Crystal; Symmetry; Theory; Result
Ca1 Mn1 O6 Sr2; Pm; r²SCAN+U; "avg. Bader vol. (Sr) 16.9 Å^3; avg. Bader vol. (Ca) 11.0 Å^3; avg. Bader vol. (Mn) 6.6 Å^3; avg. Bader vol. (O) 13.8 Å^3"
gamma-Mg2GeO4; -; hybrid DFT (HSE06); magnetic moment 0.0 Bohr magnetons per atom
Hf3Co8Au; P3m1; DFT (r2SCAN); electronic DOS at the Fermi energy 1.01 per eV per atom
I7 Np1 Rb4; C2/m; r²SCAN+U; magnetic moment at the Np site 3.85 μB